First-principles data

According to r2SCAN, SrCa2Pd (Pnma) has a quadrupole coupling size (Ca) of 1.82 MHz, a highest NQR line (Ca) of 0.376 MHz, a field gradient Vzz (Pd) of 6.02 ×10²¹ V/m², a field gradient's asymmetry (Pd) of 0.35, a quadrupole coupling size (Pd) of 96.0 MHz and a highest NQR line (Pd) of 28.2 MHz. At the r2SCAN level, CuZnGaF6 (P-31c) shows a quadrupole coupling size (Zn) of 6.85 MHz, a highest NQR line (Zn) of 2.05 MHz, a field gradient Vzz (Ga) of 1.62 ×10²¹ V/m², a field gradient's asymmetry (Ga) of 0.00, a quadrupole coupling size (Ga) of 6.70 MHz and a highest NQR line (Ga) of 3.35 MHz. At the r²SCAN+rVV10 level, monoclinic bismuth zinc titanate (No. 8) shows a quadrupole coupling size (Ti) of 5.17 MHz and a highest NQR line (Ti) of 1.02 MHz. At the r²SCAN+U level, rhombohedral cesium potassium neptunium chloride Cs2KNpCl6 (No. 166) shows a quadrupole coupling size (K) of 0.359 MHz, a highest NQR line (K) of 0.180 MHz, a field gradient Vzz (Cl) of 1.73 ×10²¹ V/m², a field gradient's asymmetry (Cl) of 0.06, a quadrupole coupling size (Cl) of 3.41 MHz and a highest NQR line (Cl) of 1.71 MHz. At the r²SCAN+rVV10 level, C10H8CdN2O2S2 (P21/c) shows a quadrupole coupling size (S) of 32.9 MHz and a highest NQR line (S) of 17.0 MHz. According to r²SCAN+rVV10, rhombohedral Ba2NAt (No. 166) has a quadrupole coupling size (N) of 0.405 MHz, a highest NQR line (N) of 0.303 MHz, a field gradient Vzz (At) of 34.3 ×10²¹ V/m² and a field gradient's asymmetry (At) of 0.00. At the r²SCAN+rVV10 level, HgCdSeS (R3m) shows a quadrupole coupling size (S) of 2.58 MHz and a highest NQR line (S) of 1.29 MHz. According to r2SCAN, tetragonal Sr2Rh4Ge3Sb (No. 115) has a quadrupole coupling size (Sb) of 243 MHz and a highest NQR line (Sb) of 72.8 MHz. According to r2SCAN, tetragonal lithium zinc rhodium fluoride LiZnRhF6 (No. 102) has a quadrupole coupling size (Zn) of 5.32 MHz, a highest NQR line (Zn) of 1.58 MHz, a field gradient Vzz (Rh) of 3.32 ×10²¹ V/m² and a field gradient's asymmetry (Rh) of 0.20. According to r2SCAN, LaInSn2 (P4/mmm) has a quadrupole coupling size (In) of 165 MHz, a highest NQR line (In) of 27.5 MHz, a field gradient Vzz (Sn) of 17.7 ×10²¹ V/m² and a field gradient's asymmetry (Sn) of 0.46. At the r²SCAN+U+rVV10 level, trigonal rubidium bismuth nickel chloride RbBiNiCl6 (No. 149) shows a quadrupole coupling size (Bi) of 46.0 MHz, a highest NQR line (Bi) of 7.66 MHz, a field gradient Vzz (Ni) of 0.26 ×10²¹ V/m², a field gradient's asymmetry (Ni) of 0.00, a quadrupole coupling size (Ni) of 1.03 MHz and a highest NQR line (Ni) of 0.517 MHz. At the r2SCAN level, SrMgAgSn2 (I-4m2) shows a quadrupole coupling size (Mg) of 3.91 MHz, a highest NQR line (Mg) of 1.17 MHz, a field gradient Vzz (Ag) of -2.84 ×10²¹ V/m², a field gradient's asymmetry (Ag) of 0.00, a field gradient Vzz (Sn) of -10.7 ×10²¹ V/m² and a field gradient's asymmetry (Sn) of 0.80. At the r2SCAN level, monoclinic BaAl2TeO6 (No. 15) shows a quadrupole coupling size (Al) of 6.79 MHz, a highest NQR line (Al) of 1.92 MHz, a field gradient Vzz (Te) of -43.3 ×10²¹ V/m² and a field gradient's asymmetry (Te) of 0.41. According to r2SCAN, tetragonal Nb-Ni-Ga compound NbNi3Ga2 (No. 123) has a quadrupole coupling size (Ga) of 1.95 MHz and a highest NQR line (Ga) of 0.975 MHz. At the r²SCAN+rVV10 level, tetragonal Sr2La4As3N2 (No. 139) shows a quadrupole coupling size (La) of 135 MHz, a highest NQR line (La) of 28.7 MHz, a field gradient Vzz (N) of 2.16 ×10²¹ V/m², a field gradient's asymmetry (N) of 0.00, a quadrupole coupling size (N) of 1.07 MHz and a highest NQR line (N) of 0.802 MHz. At the r2SCAN level, tetragonal scandium nickel phosphide ScNi4P2 (No. 136) shows a quadrupole coupling size (Ni) of 6.62 MHz, a highest NQR line (Ni) of 3.31 MHz, a field gradient Vzz (P) of 1.03 ×10²¹ V/m² and a field gradient's asymmetry (P) of 0.23. At the r2SCAN level, HfTiSi (P-62m) shows a quadrupole coupling size (Ti) of 12.7 MHz and a highest NQR line (Ti) of 2.51 MHz. According to r2SCAN, tetragonal LaCu2GeSi (No. 107) has a quadrupole coupling size (Cu) of 6.56 MHz, a highest NQR line (Cu) of 3.29 MHz, a field gradient Vzz (Ge) of 6.12 ×10²¹ V/m², a field gradient's asymmetry (Ge) of 0.00, a quadrupole coupling size (Ge) of 29.0 MHz and a highest NQR line (Ge) of 4.84 MHz. At the r2SCAN level, monoclinic Au-Zn-Ga compound Au7Zn2Ga (No. 15) shows a quadrupole coupling size (Ga) of 15.0 MHz and a highest NQR line (Ga) of 8.18 MHz. According to r2SCAN, orthorhombic scandium indium nitride Sc2InN (No. 63) has a quadrupole coupling size (N) of 0.100 MHz and a highest NQR line (N) of 0.079 MHz. According to r2SCAN, tetragonal V5B2As (No. 140) has a quadrupole coupling size (As) of 42.3 MHz and a highest NQR line (As) of 21.1 MHz. At the r2SCAN level, monoclinic Ni8B2As (No. 12) shows a quadrupole coupling size (As) of 55.8 MHz and a highest NQR line (As) of 28.6 MHz. According to r2SCAN, hexagonal titanium ruthenium carbide TiRuC (No. 189) has a quadrupole coupling size (Ru) of 37.5 MHz and a highest NQR line (Ru) of 11.2 MHz. According to r2SCAN, CaMg14Zr (P4/mmm) has a quadrupole coupling size (Zr) of 3.03 MHz and a highest NQR line (Zr) of 0.909 MHz.